GaMg2 (P-62c, hexagonal), (21-30) surface plane by DFT-r2SCAN -> surface energy γ 0.8 J/m^2